First-principles data

ZnGe(PO₄)₂ (space group C2/m, #12), hole-type charge carriers
functional: HSE06 + SOC
Seebeck coefficient (1e+18 cm⁻³ doping, 900 K): 717 μV/K
Seebeck coefficient (1e+19 cm⁻³ doping, 900 K): 519 μV/K
Seebeck coefficient (1e+20 cm⁻³ doping, 900 K): 323 μV/K
Seebeck coefficient (1e+21 cm⁻³ doping, 900 K): 146 μV/K

CsLiCl₂ (space group P4/nmm, #129)
functional: r²SCAN+rVV10
bulk modulus divided by modulus of rigidity: 2.45
longitudinal sound velocity: 3.28 km s⁻¹
shear wave velocity: 1.69 km s⁻¹
average speed of sound: 1.89 km s⁻¹
Θ_D: 186 K
minimum phonon thermal conductivity: 0.41 W m⁻¹ K⁻¹

monoclinic ZrO2 (space group P21/c), C on O's site next to Ta on Zr's site
functional: DFT-HSE06
remark: the host may rearrange around C_O–Ta_Zr(+7); C_O–Ta_Zr(+7) may not be converged; C_O(+6) may not be converged
pairing energy for Fermi level at the host's own trapped hole's level (energy released on pairing): -1.03 eV

TlPuO₂(CO₃) (space group P6₃/mmc, #194)
functional: r²SCAN+U
distance to the convex hull: 0.0 meV/atom
density: 7.47 g cm⁻³

PrBi₂O₄Br (space group P4/mmm, #123)
functional: DFT-r2SCAN
enthalpy of formation: -2.09 eV per atom

Rb2HgF6 (space group Fm-3m), -0.8% uniaxial strain along [001]
functional: DFT-PBEsol
elastic strain energy: -0.060 meV/atom
axial stress under uniaxial loading (tensile positive): 0.095 GPa

LaMgSi (space group Pnma, #62)
functional: DFT-r2SCAN
Drude plasma energy ħΩ_p: 2.20 eV
Fermi-surface rms average of v_F: 3.08 ×10⁵ m/s
electrical resistivity times electron MFP: 33.5 ×10⁻¹⁶ Ω m²
ω_p,min: 1.97 eV
plasma frequency along the direction where it is highest: 2.47 eV
ρλ product along the best axis: 26.2 ×10⁻¹⁶ Ω m²

Ba₃MoO₆ (space group R3̄, #148), n-type carriers
functional: r²SCAN + SOC
Seebeck coefficient (1e+18 cm⁻³ doping, 900 K): -760 μV/K
Seebeck coefficient (1e+19 cm⁻³ doping, 900 K): -562 μV/K
Seebeck coefficient (1e+20 cm⁻³ doping, 900 K): -364 μV/K
Seebeck coefficient (1e+21 cm⁻³ doping, 900 K): -172 μV/K

Ba2Ga6O11 (space group Pnnm), interstitial O, in the growth that favours it most
functional: r²SCAN with HSE06 band edges
remark: further charges may be stable
midgap formation energy: 2.04 eV

Sc₃Hf₃MnTeSe (space group P6̄, #174), FM
functional: DFT-PBEsol
enthalpy of formation: -0.66 eV per atom

Y₃Co₄Al₁₂ (space group P6₃/mmc, #194)
functional: DFT-r2SCAN
real part of the dielectric function at 633 nm: 6.2
optical dielectric constant (imaginary part, 633 nm): 26

Ir (space group Fm-3m), Pd migration by the vacancy mechanism, fcc, on Ir's site, paired with a vacancy of Ir
functional: DFT-r2SCAN
three-dimensional migration energy: 2.65 eV
energy of the highest-lying transition state in which the impurity atom moves: 1.65 eV
activation energy of diffusion: 4.15 eV
vacancy formation energy (VFE): 1.58 eV
E_b(sol–vac) (attraction positive): 0.08 eV

Sr₂Pd₃O₈ (space group C2/m, #12), T = 300 K
functional: DFT-r2SCAN
Λ_median of heat-carrying phonons: 75 nm
thermal-conductivity-weighted median phonon group velocity: 2.8 km s⁻¹
median lifetime of heat-carrying phonons: 22 ps

Sc₂TeSe₂ (space group Immm, #71)
functional: r²SCAN + SOC
remark: The undoped crystal's own electrons and holes change the coefficient by 10 μV/K or more up to 10¹⁸ per cm³ at 900 K, and the second set's often at heavier doping and lower temperature too. Those values hang on the gap, and on giving electrons and holes the same relaxation time. r2SCAN usually makes a gap too narrow. HSE06 gives these bands a gap of 1.16 eV
intrinsic conductivity normalised by the relaxation time τ at 600 K: 0.0030 ×10¹⁸ per Ω m s
intrinsic conductivity normalised by the relaxation time τ at 900 K: 0.068 ×10¹⁸ per Ω m s

CaPdSeO₆ (space group P312, #149), hole-type charge carriers
functional: HSE06 + SOC
Seebeck coefficient (1e+18 cm⁻³ doping, 300 K): 662 μV/K
Seebeck coefficient (1e+19 cm⁻³ doping, 300 K): 465 μV/K
Seebeck coefficient (1e+20 cm⁻³ doping, 300 K): 273 μV/K
Seebeck coefficient (1e+21 cm⁻³ doping, 300 K): 125 μV/K

Tl₂PaCl₇ (space group C2/c, #15)
functional: r²SCAN+rVV10
distance to the convex hull: 0.0 meV/atom
cohesive energy: 3.89 eV per atom
density: 5.41 g cm⁻³
heat of formation with spin-orbit effects included: -1.783 eV per atom

cuprite Cu₂O
functional: r²SCAN+U
total magnetic moment per atom: 0.00 Bohr magnetons per atom

AlGeTe₃ (space group P3̄1m, #162)
functional: HSE06+D3
computed band gap: 1.35 eV

Ba₁₅YZr₄Ti₁₂O₄₈ (space group Cm, #8)
functional: DFT-r2SCAN
enthalpy of formation: -3.45 eV per atom

C₁₂H₁₈N₆O (space group C2/c, #15)
functional: r²SCAN+rVV10
m_e*: 9.20 m_0

half-Heusler ZrNiSn
functional: DFT-r2SCAN
F_vib(50 K): 32 meV/atom
F_vib(100 K): 29 meV/atom
F_vib(200 K): 13 meV/atom
F_vib(298 K): -15 meV/atom
F_vib(600 K): -142 meV/atom
F_vib(1000 K): -369 meV/atom

CuClF₂ (space group P1̄, #2)
functional: r²SCAN+rVV10
Cu-site V_zz: -17.6 ×10²¹ V/m²
copper electric field gradient (EFG) asymmetry parameter: 0.16
magnitude of e²qQ/h at the Cu site: 93.5 MHz
highest-frequency Cu NQR line: 47.0 MHz
Cl-site V_zz: 56.2 ×10²¹ V/m²
chlorine electric field gradient (EFG) asymmetry parameter: 0.01

Li₂SrTiS₄ (space group I4̄2m, #121)
functional: r²SCAN shifted to the HSE06 gap
direct absorption onset at α = 1 μm⁻¹: 3.11 eV
computed absorption onset relative to the band gap: 0.17 eV
direct absorption onset at α = 10 μm⁻¹: 3.51 eV
absorption coefficient at 589 nm from direct transitions: 0.00 per μm
ideal PCE at 0.5 μm absorber thickness (direct transitions only): 3.3 %

Fm-3m Ir(110) on P42/mnm SnO2(100)
functional: r²SCAN+rVV10
minimum distance across the interface d_min: 1.95 angstrom
potential step due to the interface dipole: -1.66 eV